formula & space group & functional & result \\
\hline
Ta$_4$SnC$_2$Te & P$\bar{6}$m2, No. 187 & PET-MAD-S 1.6 (machine-learned potential) & cell volume V (Z = 1) 128.0 Å³; volume per atom 16.00 Å³ \\
PtSTe & F$\bar{4}$3m, No. 216 & PW91 & unit cell volume (Z = 16) 1245 Å³ \\
K$_{16}$LiMgV$_8$Mn$_6$H$_{48}$ & Fm$\bar{3}$m, No. 225 & r²SCAN+rVV10 & cell volume (320 atoms) 3818 Å³ \\
BiSbSeTe$_2$ & R3m, No. 160 & PET-MAD-S 1.6+D3(BJ) (machine-learned potential) & unit cell volume (hexagonal axes, Z = 3) 476.0 Å³; volume per atom 31.73 Å³ \\
MAX-phase Sc$_2$GaC & - & DFT-PBEsol & conventional cell volume 134.4 Å³; number of atoms in the cell 8 \\
indium(III) sulfide & R$\bar{3}$, No. 148 & CHGNet 0.3.0 (machine-learned potential) & unit cell volume (hexagonal axes) 712.7 Å³; number of formula units Z 6 \\
zinc tantalum oxide (Zn$_3$Ta$_2$O$_8$) & C2/c, No. 15 & DFT (r2SCAN) & unit cell volume (52 atoms) 636.5 Å³ \\
intermetallic InZn$_5$ & P4/mmm, No. 123 & optB88-vdW & volume of the unit cell (6 atoms) 104.5 Å³ \\
In$_6$P$_3$As$_2$Sb & P1, No. 1 & DFT (r2SCAN) & unit cell volume (Z = 1) 337.1 Å³ \\
B2 PtAl & Pm-3m & DFT-PBEsol & cell volume (2 atoms) 28.62 Å³ \\
Ag2CuAsS4 & I-42m & hybrid DFT (HSE06) & volume of the unit cell 342.1 Å³; number of atoms in the cell 16 \\
intermetallic HfPdCuIn & Imm2, No. 44 & hybrid DFT (HSE06) & unit-cell volume (8 atoms) 135.8 Å³ \\